formula, space group, theory, WGP extinction ratio at 193 nm [dB], transmission of the wire grid at 193 nm [%]
Au2Pd5O8, C2/m, "Meep, on r²SCAN with the gap of HSE06", 37.4, 26
Sc2SbP, P63/mmc, "Meep, on r²SCAN+rVV10", 21.4, 29
BiIrSe, P213, "Meep, on r²SCAN+rVV10 with the gap of HSE06", 21.9, 32
La2AsBr2, R-3m, "Meep, on r²SCAN", 31.8, 27
PdZr2Sb3, P-4m2, "Meep, on r²SCAN+rVV10", 17.8, 30